Simulation summary

Compound, Space group, Case, Method, Remark, γ_surf [J/m^2]
ordered Cd0.75Zn0.25S0.75Se0.25, Cm, "(010) surface, slab thickness = 4.1 Å", HISS, doubtful: it includes the strain energy of another functional's geometry, 0.31
ZrSi2O6, C2/c, "(001) surface, 7.6 Å film", MACE-MPA-0 (machine-learned potential), -, 1.55
AcNbO4, I41/a, (001) surface, r2SCAN meta-GGA, -, 0.75
Cu8Si, I4/mmm, "(101) surface, slab thickness = 13.1 Å", HSE06 hybrid DFT, doubtful: it includes the strain energy of another functional's geometry, 1.48
SrPtH4, Immm, "(001) surface, slab thickness = 7.0 Å", HSE06 hybrid DFT, -, 0.22
BaSr2GaO4F, I4/mcm, "(100) surface, top layer Sr, then 2 O", r2SCAN meta-GGA, -, 1.20
Cu3Sn, I4/mmm, "(101) surface, ending in half a plane of Cu over Cu and Sn", r2SCAN meta-GGA, -, 0.92
Nb3Ga2, P4/mbm, (111) surface, r2SCAN meta-GGA, -, 2.41
NaLiZnSe2, C2/m, "(110) surface, slab thickness = 7.6 Å", HSE06 hybrid DFT, -, 0.49
ScNb4C4, I4/m, (310) surface, r2SCAN meta-GGA, -, 1.98
AcTaO4, I41/a, (001) surface, r2SCAN meta-GGA, -, 0.78
wolframite indium orthotantalate, -, (11-1) surface, r2SCAN meta-GGA, -, 1.07
Ga2AlN3, C2221, "(110) surface, slab thickness = 8.5 Å", MACE-MPA-0+D3(BJ) (machine-learned potential), -, 3.21
trigonal tellurium, -, (20-21) surface, r2SCAN+rVV10, -, 0.35
ordered Cd0.25Zn0.75Sb2, C2, (113) surface, r2SCAN meta-GGA, may be polar, 0.44
tristrontium tungstate, P21/c, (001) surface, r2SCAN meta-GGA, -, 0.97
Li4Ta3TeO12, P1, (110) surface, r2SCAN meta-GGA, -, 0.69
MoPt, Pmma, "(001) surface, top layer Pt, then Mo", r2SCAN meta-GGA, -, 2.38
monticellite (CaMgSiO4), Pnma, "(110) surface, ending in SiO over 2 O and O", r2SCAN meta-GGA, -, 1.65
Ho2Al3, Fdd2, (001) surface, r2SCAN meta-GGA, -, 1.46
filled skutterudite BaIr4As12, -, (100) surface, r2SCAN+rVV10, -, 0.85
YNb6Sn6, P6/mmm, "(10-11) surface, top layer 2 Sn, then 3 Nb", r2SCAN meta-GGA, -, 1.59
Ge2SiSe6, C2/c, (11-1) surface, r2SCAN+rVV10, -, 0.38
Rb2NaCoF6, Immm, "(110) surface, top layer half a plane of Rb, then F", r2SCAN+U, -, 0.49
half-Heusler MgNiBi, F-43m, "(110) surface, ending in MgNiBi over MgNiBi", r2SCAN meta-GGA, -, 0.93
CrB-type ZrPd, -, "(021) surface, top layer Pd, then Zr", r2SCAN meta-GGA, -, 2.14
CuSbS, Pnma, (011) surface, r2SCAN meta-GGA, -, 0.37
ordered GeTe0.5S0.5, P21/m, (100) surface, r2SCAN meta-GGA, -, 0.04
BaPd2Au, R-3m, "(10-10) surface, 8.0 Å film", MS-B86bl, doubtful: it includes the strain energy of another functional's geometry, 1.01
Y5PtTe4, I4/mmm, "(110) surface, 11.9 Å film", PET-OMat-S (machine-learned potential), -, 0.42
NdPaC2, I41/amd, (100) surface, r2SCAN meta-GGA, -, 0.88
L12 MgAg3, Pm-3m, "(111) surface, ending in MgAg3 over MgAg3", r2SCAN meta-GGA, -, 0.93